Simulation summary

At the HSE06 level, Y₃IrCuNiAl₃ [P6̄2m] shows a computed band gap E_g of 0.0 eV. At the r2SCAN level, praseodymium disilicide [I4₁/amd] shows a second-order elastic constant C11 of 122 GPa, a second-order elastic constant C12 of 43.5 GPa, a second-order elastic constant C13 of 75.4 GPa, a second-order elastic constant C33 of 144 GPa, a second-order elastic constant C44 of 37.3 GPa and a second-order elastic constant C66 of 33.9 GPa. At the r²SCAN+rVV10 level, Rb₅Cr₂S₆ [C2/c] shows a net magnetization of 0.14 T. At the AM05 level, W₂RuNi [Pmm2] (uniaxially strained by +1% along [001]) (remark: doubtful: the average over energy may be far from the value at the Fermi level itself, and can even change the other way) shows a DOS within ~0.2 eV of E_F of 0.909 states/eV per atom. According to r2SCAN, HfFe₄Sb [F4̄3m] has an unsigned on-site spin magnetic moment (Hf, w/ SOC) of 0.62 μB, an unsigned on-site spin magnetic moment (Fe, w/ SOC) of 2.64 μB and a total spin magnetic moment with spin-orbit coupling of 9.05 μB per formula unit. At the r2SCAN level, Ba3Te4O11 [P-1] shows a second-order elastic constant C44 of 19.5 GPa, a second-order elastic constant C55 of 13.5 GPa, a second-order elastic constant C66 of 20.0 GPa, a second-order elastic constant C14 of 3.0 GPa, a second-order elastic constant C15 of 1.0 GPa and a second-order elastic constant C16 of -8.3 GPa. At the r2SCAN level, Zn₄Se₃S [P4̄3m] (for T = 300 K) shows a frequency at which the normalised accumulated lattice thermal conductivity reaches 50% of 38 cm⁻¹ and a frequency at which the normalised accumulated lattice thermal conductivity reaches 90% of 89 cm⁻¹. At the r²SCAN+rVV10 level, amorphous As38S62 (remark: a learned potential made the glass) shows a constant-volume specific heat (harmonic approximation, 500 K) of 0.496 kJ/(kg K) and a constant-volume specific heat (harmonic approximation, 600 K) of 0.502 kJ/(kg K). At the r2SCAN level, CoNi2PtN [P4/mmm] shows a d ln M/d ln V of 0.58 and a modulus of hydrostatic compression of 237 GPa. At the HSE06 level, Y₂B [R3̄m] shows a DOS within ~0.2 eV of E_F of 0.775 states/eV per atom and a mean carrier speed at the Fermi energy of 2.632 10⁵ m/s. At the r2SCAN level, Sr₂Pt₃InGe₄ [P4̄m2] shows a DOS at E_F with SOC of 0.37 per eV per atom. According to r2SCAN, Zr3RhPt2ZnAl2 [Amm2] has an average Zr Bader charge of 1.72 e, an average Rh Bader charge of -2.76 e, an average Pt Bader charge of -2.65 e, an average Zn Bader charge of -0.12 e and an average Al Bader charge of 1.52 e.